With DFT-LDA, we obtain for MnNBr (space group P-6m2) (remark: not the ground state) a unit cell volume of 99.80 Å³ and a number of atoms in the cell of 6.
With r²SCAN, we obtain for rock-salt LiBr (space group Fm-3m) a unit cell volume of 165.9 Å³ and a number of formula units Z of 4.
Calculations on C34H16 (space group P2_1/c) with rVV10 yield a unit cell volume of 907.1 Å³ and a number of formula units Z of 2.
Calculations on TiSnO4 (space group I-4m2) with MACE-MPA-0 (machine-learned potential) yield a unit cell volume of 156.4 Å³, a number of formula units Z of 2 and a volume per atom of 13.04 Å³.